Simulation summary

Ca5GeSe6 [#12], holes by r²SCAN + SOC -> 900 K Seebeck coefficient when doped to 1e+18 carriers per cubic centimeter 771 μV/K, 900 K Seebeck coefficient when doped to 1e+19 carriers per cubic centimeter 573 μV/K, 900 K Seebeck coefficient when doped to 1e+20 carriers per cubic centimeter 375 μV/K, 900 K Seebeck coefficient when doped to 1e+21 carriers per cubic centimeter 176 μV/K
GeO2 [Pna21] by r²SCAN -> powder SHG coefficient 1.10 pm/V, maximum SHG coefficient d for parallel pump and harmonic polarizations 2.09 pm/V, Miller's delta 0.228 pm/V